## Y5ScN6 [C2/m], holes
r2SCAN+SOC results
remark: The undoped crystal's own electrons and holes change the coefficient by 10 μV/K or more up to 10¹⁸ per cm³ at 600 K and up to 10¹⁹ at 900 K, and the second set's often at heavier doping and lower temperature too. Those values, of which some even have their sign reversed, hang on the gap, and on giving electrons and holes the same relaxation time. r2SCAN usually makes a gap too narrow. HSE06 gives these bands a gap of 1.05 eV
S (300 K, doping 1e+18 cm⁻³): 506 μV K⁻¹
S (300 K, doping 1e+19 cm⁻³): 313 μV K⁻¹
S (300 K, doping 1e+20 cm⁻³): 146 μV K⁻¹
S (300 K, doping 1e+21 cm⁻³): 43 μV K⁻¹

## LaGaOSe2 [Pca21], electron transport
r2SCAN+SOC results
S (300 K, doping 1e+18 cm⁻³): -535 μV K⁻¹
S (300 K, doping 1e+19 cm⁻³): -338 μV K⁻¹
S (300 K, doping 1e+20 cm⁻³): -151 μV K⁻¹

## Ba2LaSnS5 [Cmc21], holes
r2SCAN+SOC results
remark: The undoped crystal's own electrons and holes change the coefficient by 10 μV/K or more up to 10²¹ per cm³ at 300 K, up to 10²¹ at 600 K and up to 10²¹ at 900 K, and the second set's often at heavier doping and lower temperature too. Those values, of which some even have their sign reversed, hang on the overlap, and on giving electrons and holes the same relaxation time. r2SCAN can close a real gap. HSE06 gives these bands no gap
S (300 K, doping 1e+18 cm⁻³): 2 μV K⁻¹
S (300 K, doping 1e+19 cm⁻³): 3 μV K⁻¹
S (300 K, doping 1e+20 cm⁻³): 1 μV K⁻¹
S (300 K, doping 1e+21 cm⁻³): -2 μV K⁻¹

## LiErO2 [P21/c], holes
HSE results
S (300 K, doping 1e+18 cm⁻³): 738 μV K⁻¹
S (300 K, doping 1e+19 cm⁻³): 540 μV K⁻¹
S (300 K, doping 1e+20 cm⁻³): 347 μV K⁻¹
S (300 K, doping 1e+21 cm⁻³): 171 μV K⁻¹

## Hf3PN6 [Cmc21], holes
HSE06+SOC results
S (300 K, doping 1e+18 cm⁻³): 1 μV K⁻¹
S (300 K, doping 1e+19 cm⁻³): 1 μV K⁻¹
S (300 K, doping 1e+20 cm⁻³): 2 μV K⁻¹
S (300 K, doping 1e+21 cm⁻³): 1 μV K⁻¹

## Ba8PtSi2O14 [C2/m], electron transport
r2SCAN+SOC results
S (300 K, doping 1e+18 cm⁻³): -705 μV K⁻¹
S (300 K, doping 1e+19 cm⁻³): -506 μV K⁻¹
S (300 K, doping 1e+20 cm⁻³): -307 μV K⁻¹
S (300 K, doping 1e+21 cm⁻³): -100 μV K⁻¹

## BaCaZr2O6 [Imm2], holes
r2SCAN+SOC results
S (300 K, doping 1e+18 cm⁻³): 722 μV K⁻¹
S (300 K, doping 1e+19 cm⁻³): 524 μV K⁻¹
S (300 K, doping 1e+20 cm⁻³): 329 μV K⁻¹
S (300 K, doping 1e+21 cm⁻³): 150 μV K⁻¹

## Ba2MoO3F4 [Cc], electrons
HSE06+SOC results
S (300 K, doping 1e+18 cm⁻³): -692 μV K⁻¹
S (300 K, doping 1e+19 cm⁻³): -494 μV K⁻¹
S (300 K, doping 1e+20 cm⁻³): -296 μV K⁻¹
S (300 K, doping 1e+21 cm⁻³): -103 μV K⁻¹

## PbC10N2H8Br2 [C2/m], holes
HSE06+SOC results
S (300 K, doping 1e+18 cm⁻³): 688 μV K⁻¹
S (300 K, doping 1e+19 cm⁻³): 490 μV K⁻¹
S (300 K, doping 1e+20 cm⁻³): 293 μV K⁻¹
S (300 K, doping 1e+21 cm⁻³): 104 μV K⁻¹

## MgHg2Se2S [Cmc21], holes
r2SCAN+SOC results
remark: The undoped crystal's own electrons and holes change the coefficient by 10 μV/K or more up to 10¹⁸ per cm³ at 900 K, and the second set's often at heavier doping and lower temperature too. Those values hang on the gap, and on giving electrons and holes the same relaxation time. r2SCAN usually makes a gap too narrow. HSE06 gives these bands a gap of 1.21 eV
S (300 K, doping 1e+18 cm⁻³): 494 μV K⁻¹
S (300 K, doping 1e+19 cm⁻³): 304 μV K⁻¹
S (300 K, doping 1e+20 cm⁻³): 152 μV K⁻¹
S (300 K, doping 1e+21 cm⁻³): 55 μV K⁻¹

## Rb2AgNbS4 [Fddd], electrons
HSE06+SOC results
S (300 K, doping 1e+18 cm⁻³): -709 μV K⁻¹
S (300 K, doping 1e+19 cm⁻³): -511 μV K⁻¹
S (300 K, doping 1e+20 cm⁻³): -314 μV K⁻¹
S (300 K, doping 1e+21 cm⁻³): -120 μV K⁻¹

## Ag2SnTe2Se [Cmc21], electron transport
HSE06+SOC results
S (300 K, doping 1e+18 cm⁻³): -184 μV K⁻¹
S (300 K, doping 1e+19 cm⁻³): -61 μV K⁻¹
S (300 K, doping 1e+20 cm⁻³): -41 μV K⁻¹

## Y2Hf2O5Se2 [I4/mmm], electron transport
r2SCAN+SOC results
S (300 K, doping 1e+18 cm⁻³): -558 μV K⁻¹
S (300 K, doping 1e+19 cm⁻³): -361 μV K⁻¹
S (300 K, doping 1e+20 cm⁻³): -178 μV K⁻¹
S (300 K, doping 1e+21 cm⁻³): -36 μV K⁻¹

## cadmium metavanadate [C2/m], electron transport
HSE06+SOC results
S (300 K, doping 1e+18 cm⁻³): -726 μV K⁻¹
S (300 K, doping 1e+19 cm⁻³): -527 μV K⁻¹
S (300 K, doping 1e+20 cm⁻³): -330 μV K⁻¹
S (300 K, doping 1e+21 cm⁻³): -137 μV K⁻¹

## Ba2Y3Si2O8F5 [Pba2], electron transport
HSE06+SOC results
S (300 K, doping 1e+18 cm⁻³): -414 μV K⁻¹
S (300 K, doping 1e+19 cm⁻³): -222 μV K⁻¹
S (300 K, doping 1e+20 cm⁻³): -75 μV K⁻¹

## GeAsTe3 [P-31m], holes
HSE06+SOC results
S (300 K, doping 1e+18 cm⁻³): 540 μV K⁻¹
S (300 K, doping 1e+19 cm⁻³): 343 μV K⁻¹
S (300 K, doping 1e+20 cm⁻³): 153 μV K⁻¹
S (300 K, doping 1e+21 cm⁻³): 30 μV K⁻¹

## K2CuVSe4 [Fddd], holes
HSE06+SOC results
S (300 K, doping 1e+18 cm⁻³): 626 μV K⁻¹
S (300 K, doping 1e+19 cm⁻³): 428 μV K⁻¹
S (300 K, doping 1e+20 cm⁻³): 230 μV K⁻¹
S (300 K, doping 1e+21 cm⁻³): 71 μV K⁻¹

## PbSeO3 [P21/m], holes
HSE06+SOC results
S (300 K, doping 1e+18 cm⁻³): 590 μV K⁻¹
S (300 K, doping 1e+19 cm⁻³): 392 μV K⁻¹
S (300 K, doping 1e+20 cm⁻³): 199 μV K⁻¹
S (300 K, doping 1e+21 cm⁻³): 55 μV K⁻¹

## 2H-SnS2 [P-3m1], electrons
HSE06+SOC results
S (300 K, doping 1e+18 cm⁻³): -566 μV K⁻¹
S (300 K, doping 1e+19 cm⁻³): -369 μV K⁻¹
S (300 K, doping 1e+20 cm⁻³): -183 μV K⁻¹
S (300 K, doping 1e+21 cm⁻³): -51 μV K⁻¹

## tantalum dioxide [Pbca], electron transport
r2SCAN+SOC results
remark: The undoped crystal's own electrons and holes change the coefficient by 10 μV/K or more up to 10²⁰ per cm³ at 300 K, up to 10²⁰ at 600 K and up to 10²⁰ at 900 K, and the second set's often at heavier doping and lower temperature too. Those values hang on the overlap, and on giving electrons and holes the same relaxation time. r2SCAN can close a real gap
S (300 K, doping 1e+18 cm⁻³): -31 μV K⁻¹
S (300 K, doping 1e+19 cm⁻³): -37 μV K⁻¹
S (300 K, doping 1e+20 cm⁻³): -67 μV K⁻¹
S (300 K, doping 1e+21 cm⁻³): -24 μV K⁻¹

## LaAgO2 [R-3m], electrons
HSE06+SOC results
S (300 K, doping 1e+18 cm⁻³): -576 μV K⁻¹
S (300 K, doping 1e+19 cm⁻³): -379 μV K⁻¹
S (300 K, doping 1e+20 cm⁻³): -191 μV K⁻¹
S (300 K, doping 1e+21 cm⁻³): -58 μV K⁻¹

## B20 osmium monosilicide, holes
r2SCAN+SOC results
remark: The undoped crystal's own electrons and holes change the coefficient by 10 μV/K or more up to 10¹⁸ per cm³ at 300 K, up to 10²⁰ at 600 K and up to 10²⁰ at 900 K, and the second set's often at heavier doping and lower temperature too. Those values hang on the gap, and on giving electrons and holes the same relaxation time. HSE06 gives these bands a gap of 0.77 eV
S (300 K, doping 1e+18 cm⁻³): 460 μV K⁻¹
S (300 K, doping 1e+19 cm⁻³): 383 μV K⁻¹
S (300 K, doping 1e+20 cm⁻³): 196 μV K⁻¹
S (300 K, doping 1e+21 cm⁻³): 58 μV K⁻¹

## hexagonal GST124 [R-3m], electron transport
HSE06+SOC results
S (300 K, doping 1e+18 cm⁻³): -280 μV K⁻¹
S (300 K, doping 1e+19 cm⁻³): -154 μV K⁻¹
S (300 K, doping 1e+21 cm⁻³): -67 μV K⁻¹

## LaVO4 [P4/nbm], electrons
r2SCAN+SOC results
S (300 K, doping 1e+18 cm⁻³): -543 μV K⁻¹
S (300 K, doping 1e+19 cm⁻³): -347 μV K⁻¹
S (300 K, doping 1e+20 cm⁻³): -176 μV K⁻¹
S (300 K, doping 1e+21 cm⁻³): -98 μV K⁻¹

## CaSnS2F [P4/nmm], holes
r2SCAN+SOC results
remark: The undoped crystal's own electrons and holes change the coefficient by 10 μV/K or more up to 10²¹ per cm³ at 300 K, up to 10²¹ at 600 K and up to 10²¹ at 900 K, and the second set's often at heavier doping and lower temperature too. Those values, of which some even have their sign reversed, hang on the overlap, and on giving electrons and holes the same relaxation time. r2SCAN can close a real gap
S (300 K, doping 1e+18 cm⁻³): -3 μV K⁻¹
S (300 K, doping 1e+19 cm⁻³): -3 μV K⁻¹
S (300 K, doping 1e+20 cm⁻³): -3 μV K⁻¹
S (300 K, doping 1e+21 cm⁻³): -4 μV K⁻¹

## Cs2HgSe2 [Pbam], electron transport
r2SCAN+SOC results
S (300 K, doping 1e+18 cm⁻³): -424 μV K⁻¹
S (300 K, doping 1e+19 cm⁻³): -232 μV K⁻¹
S (300 K, doping 1e+20 cm⁻³): -83 μV K⁻¹
S (300 K, doping 1e+21 cm⁻³): -48 μV K⁻¹

## rubidium hydroxide [Cmc21], electron transport
r2SCAN+SOC results
S (300 K, doping 1e+18 cm⁻³): -380 μV K⁻¹
S (300 K, doping 1e+19 cm⁻³): -191 μV K⁻¹
S (300 K, doping 1e+20 cm⁻³): -57 μV K⁻¹

## K3BAs2 [C2/c], holes
r2SCAN+SOC results
S (300 K, doping 1e+18 cm⁻³): 521 μV K⁻¹
S (300 K, doping 1e+19 cm⁻³): 325 μV K⁻¹
S (300 K, doping 1e+20 cm⁻³): 152 μV K⁻¹
S (300 K, doping 1e+21 cm⁻³): 65 μV K⁻¹

## Nb2MoO8 [P1], holes
HSE06+SOC results
S (300 K, doping 1e+18 cm⁻³): 655 μV K⁻¹
S (300 K, doping 1e+19 cm⁻³): 457 μV K⁻¹
S (300 K, doping 1e+20 cm⁻³): 263 μV K⁻¹
S (300 K, doping 1e+21 cm⁻³): 94 μV K⁻¹

## chalcopyrite silver gallium selenide, holes
HSE06+SOC results
S (300 K, doping 1e+18 cm⁻³): 436 μV K⁻¹
S (300 K, doping 1e+19 cm⁻³): 250 μV K⁻¹
S (300 K, doping 1e+20 cm⁻³): 118 μV K⁻¹
S (300 K, doping 1e+21 cm⁻³): 56 μV K⁻¹

## PdSeO4 [C2/c], electrons
r2SCAN+SOC results
remark: The undoped crystal's own electrons and holes change the coefficient by 10 μV/K or more up to 10¹⁸ per cm³ at 900 K, and the second set's often at heavier doping and lower temperature too. Those values hang on the gap, and on giving electrons and holes the same relaxation time. r2SCAN usually makes a gap too narrow. HSE06 gives these bands a gap of 3.26 eV
S (300 K, doping 1e+18 cm⁻³): -745 μV K⁻¹
S (300 K, doping 1e+19 cm⁻³): -547 μV K⁻¹
S (300 K, doping 1e+20 cm⁻³): -351 μV K⁻¹
S (300 K, doping 1e+21 cm⁻³): -170 μV K⁻¹

## La4Te3S4 [C2/m], electrons
r2SCAN+SOC results
S (300 K, doping 1e+18 cm⁻³): -635 μV K⁻¹
S (300 K, doping 1e+19 cm⁻³): -438 μV K⁻¹
S (300 K, doping 1e+20 cm⁻³): -250 μV K⁻¹
S (300 K, doping 1e+21 cm⁻³): -62 μV K⁻¹